compound & space group & system & method & remark & result & lab value \\
\hline
Bi$_{3}$ScS$_{6}$ (bismuth scandium sulfide) & P2$_{1}$/m & - & r²SCAN + SOC & The undoped crystal's own electrons and holes change the coefficient by 10 μV/K or more up to 10¹⁹ per cm³ at 900 K, and the second set's often at heavier doping and lower temperature too. Those values hang on the gap, and on giving electrons and holes the same relaxation time. r2SCAN usually makes a gap too narrow. HSE06 gives these bands a gap of 1.07 eV & 600 K thermoelectric power (TEP) without doping -170 uV/K; 900 K thermoelectric power (TEP) without doping -114 uV/K & - \\
Zr2FeRh & Cmmm & - & r2SCAN meta-GGA & - & cell length a 6.505 Å; length of lattice vector b 12.93 Å; lattice parameter c 3.249 Å; density 8.293 g/cm³; average nearest-neighbor distance 2.794 Å; smallest separation between any rhodium atom and another atom 2.819 Å & - \\
Ti4VZn5 & Pmmm & - & r2SCAN meta-GGA & - & average Ti Bader charge 1.00 e; average V Bader charge 0.58 e; average Zn Bader charge -0.92 e & - \\
K5AuP2 & P63/mmc & holes & r²SCAN + SOC & The undoped crystal's own electrons and holes change the coefficient by 10 μV/K or more up to 10¹⁸ per cm³ at 600 K and up to 10¹⁹ at 900 K, and the second set's often at heavier doping and lower temperature too. Those values, of which some even have their sign reversed, hang on the gap, and on giving electrons and holes the same relaxation time. r2SCAN usually makes a gap too narrow. HSE06 gives these bands a gap of 1.23 eV & thermoelectric power (TEP) at 600 K with doping of 1e+18 per cubic centimetre 763 uV/K; thermoelectric power (TEP) at 600 K with doping of 1e+19 per cubic centimetre 587 uV/K; thermoelectric power (TEP) at 600 K with doping of 1e+20 per cubic centimetre 388 uV/K; thermoelectric power (TEP) at 600 K with doping of 1e+21 per cubic centimetre 185 uV/K & - \\
Sr-Ag-Zn compound Sr$_{5}$AgZn$_{2}$ & I4/mcm & - & r2SCAN meta-GGA & - & avg. Bader vol. (Sr) 27.1 Å3; avg. Bader vol. (Ag) 60.9 Å3; avg. Bader vol. (Zn) 43.6 Å3 & - \\
Mg-Ag compound MgAg$_{4}$ & C2/m & - & r2SCAN meta-GGA & - & elastic stiffness C46 12.7 GPa & - \\
ZrTeS & P3m1 & - & r²SCAN+rVV10 & - & bulk modulus B 31 GPa & - \\
NaAuNpSe$_{3}$ (sodium gold neptunium selenide) & Cmcm & - & HSE06 hybrid DFT & - & calculated lowest direct bandgap 1.54 eV & - \\
ZnH$_{2}$Se$_{2}$O$_{8}$ & P2$_{1}$/c & hole-type charge carriers & r²SCAN + SOC & The holes are so heavy that they may hop rather than move in bands, which the calculation assumes & maximum S²σ/τ at room temperature 13 ×10¹⁰ W/(m K² s); maximum S²σ/τ at 600 K 15 ×10¹⁰ W/(m K² s) & - \\
Sc-Ag-Ga compound Sc$_{3}$AgGa$_{5}$ & P$\bar{6}$2m & - & r2SCAN meta-GGA & - & Δ$_{SC}$ 1.0 meV; relative spread of SC gap values 80 %; London penetration depth λ$_{L}$ 86 nm; SC coherence length (ξ) 39 nm; electronic heat capacity coefficient renormalised by electron-phonon coupling 22 mJ/(K² mol of formula units); N(E$_{F}$) for both spins 0.57 per eV per atom & - \\
φ-AgIn$_{2}$ & - & under biaxial strain of -3% in the (110) plane & DFT (PBEsol) & - & calculated E$_{gap}$ 0.00 eV & unstrained AgIn2 (C16, I4/mcm): band gap 0 eV (a metal, no gap) \\
Ba$_{2}$TlTaO$_{6}$ (barium thallium tantalum oxide) & Fm$\bar{3}$m & - & DFT (PBEsol) & - & lowest ω$_{opt}$(Γ) (< 0 if imaginary) -111.7 cm^-1; average electronic part of the relative permittivity 5.307; long-wavelength index of refraction (isotropic average) 2.304; birefringence (n$_{e}$ − n$_{o}$) 0.000 & - \\
amorphous Ga$_{0.57}$In$_{0.43}$O$_{1.5}$ & - & - & r²SCAN+rVV10 & a learned potential made the glass & density 6.06 g/cm³ & - \\
V-Cr-Ga compound V$_{4}$Cr$_{2}$Ga & R$\bar{3}$m & - & r2SCAN meta-GGA & - & volume-normalised absorption cross-section of a small spherical particle in water over 400–700 nm 8.9 μm²/μm³; volume-normalised absorption cross-section of a small spherical particle in water over 700–1350 nm 4.0 μm²/μm³ & - \\
CaZnSi & P63/mmc & (11-20) surface, 4.2 Å film & DFT (PBEsol) & - & surface energy γ 1.16 J m⁻² & - \\
BaAg$_{2}$Se$_{2}$ (barium silver selenide) & I4/mmm & - & r²SCAN+rVV10 shifted to the HSE06 gap & - & n$_{⊥c}$ (λ = 589 nm) 3.16; RI at 589 nm (along c) 3.63 & - \\
LaCdAg3Si2 & Amm2 & - & DFT (PBEsol) & doubtful: the k-mesh, or the interpolation on it, may be too coarse & DOS within ~0.2 eV of E$_{F}$ 0.331 states/eV per atom & - \\
Pt$_{2}$Te (platinum telluride) & P6$_{3}$/mmc & - & r2SCAN meta-GGA & - & bulk modulus B 163 GPa & - \\
Ba$_{4}$Ga$_{2}$O$_{7}$ (barium gallium oxide) & P2$_{1}$/c & vacant O site (Va$_{O}$), 4e site (0.01, 0.66, 0.18) & r²SCAN with HSE06 band edges & further charges may be stable & zero-phonon energy for hole capture at a centre of charge 0 2.79 eV; relaxation energy for hole capture in charge state 0 1.20 eV; ⟨ħω⟩ (h⁺ capture, initial q = 0) 43 meV; HR factor S, lower limit (h⁺ capture, charge state 0) 27.6; classical activation energy for non-radiative capture of a hole by the defect with charge 0 0.53 eV; emission maximum assuming radiative hole capture by a center of charge 0 1.59 eV & - \\
NiNbP$_{2}$ (nickel niobium phosphide) & P6$_{3}$/mmc & (10$\bar{1}$0) slab, film thickness 11.6 Å & r2SCAN meta-GGA & - & average nearest-neighbor distance 2.308 Å; film thickness t from the outermost nuclear positions 10.58 Å; shortest interatomic contact 2.195 Å & - \\
Na2SbF6 & P42/mnm & - & r2SCAN meta-GGA & - & VB1–VB2 splitting in the spin channel of the VBM 0.00 eV & - \\
Mo-Rh-Ir compound Mo$_{2}$Rh$_{5}$Ir & Amm2 & - & r2SCAN meta-GGA & - & interband ε$_{2}$ at 3 eV 37; interband ε$_{2}$ at 5 eV 8.8 & - \\
CaLa2In3 & P-3m1 & - & r2SCAN meta-GGA & - & L* (CIELAB colour) 84; a* coordinate in CIELAB color space -3; CIE 1976 b* coordinate 2; C*$_{ab}$ 4 & - \\
Ti$_{2}$MoC (titanium molybdenum carbide) & C2/m & constrained to the Ti$_{2}$NbC lattice & DFT (PBEsol) & - & lowest ω$_{opt}$(Γ) (< 0 if imaginary) 89.56 cm^-1 & - \\
Ba$_{4}$ZrAs$_{4}$ (barium zirconium arsenide) & P4$_{2}$/nmc & - & r²SCAN+rVV10 & - & avg. Bader vol. (Ba) 30.5 Å3; avg. Bader vol. (Zr) 16.1 Å3; avg. Bader vol. (As) 44.6 Å3 & - \\
Mg-Mn-Sn compound MgMn$_{4}$Sn$_{6}$ & I$\bar{4}$2m & - & r2SCAN meta-GGA & - & average Mg Bader charge 1.43 e; average Mn Bader charge 0.10 e; average Sn Bader charge -0.31 e & - \\
B2 MgTl & Pm-3m & - & r2SCAN meta-GGA & - & unscreened Drude ħω_p 9.35 eV; lowest-energy plasmon 2.22 eV; optical transparency window width ΔE above the plasmon 0.00 eV; quasi-static Q$_{LSPR}$ (−ε$_{1}$/ε$_{2}$) at 633 nm 6.5; solar energy absorption of an opaque layer 14 %; visible light transmittance of a 10 nm film 46 % & - \\
Ba-Pd-Pt-Bi compound BaPdPtBi$_{2}$ & P2$_{1}$/m & - & r²SCAN+rVV10 & - & magnitude of the Pd quadrupole coupling constant 11.7 MHz; highest Pd NQR frequency 3.25 MHz & - \\
Mg4Cu3 & P6/mmm & - & r2SCAN meta-GGA & - & L* (CIELAB colour) 94; a* coordinate in CIELAB color space -1; CIE 1976 b* coordinate 6; C*$_{ab}$ 6 & - \\
Hf$_{2}$ZnN (hafnium zinc nitride) & Cmcm & - & r2SCAN meta-GGA & - & average interband contribution to Im(ε) in the 800–2500 nm range 30 & - \\
strontium tantalum oxynitride & Pmc2$_{1}$ & - & r²SCAN shifted to the HSE06 gap & - & long-wavelength index of refraction 2.36; electronic contribution to the dielectric constant 5.55; n at 589 nm 2.50; long-wavelength birefringence 0.318; birefringence at 589 nm 0.474; absorption threshold for vertical transitions at α = 1 μm⁻¹ 2.71 eV & - \\
NiPt$_{2}$Te$_{6}$ (nickel platinum telluride) & C2/m & - & r²SCAN+rVV10 & - & EFG tensor eigenvalue V$_{zz}$ for Ni -1.31 ×10²¹ V/m²; asymmetry parameter η of the Ni EFG tensor 0.61; magnitude of the Ni quadrupole coupling constant 5.12 MHz; highest Ni NQR frequency 2.71 MHz & - \\